| Compound | Symmetry | Case | Theory | Result |
|---|---|---|---|---|
| C12Cd11N24Pt | C2/m | no spin | B3LYP | volume 13.8 Å³/atom |
| CuGa6Ni | Cmmm | - | r2SCAN meta-GGA | ε1 at 633 nm -6.4; ε″(633 nm) 36 |
| ZrVO4 | P2/c | (001) surface, ending in O over O and ZrV | r²SCAN+U | E − E_VBM of occupied surface states 0.24 eV; mean in-plane tensile surface stress 3.9 N/m |
| Pm-3m Sr3BiN(100) on Fm-3m RbCl(100) | - | - | r²SCAN+rVV10 | work of separation (WoS) 0.39 J/m2; minimum distance across the interface d_min 2.92 Å; dipole potential step across the interface 0.32 eV |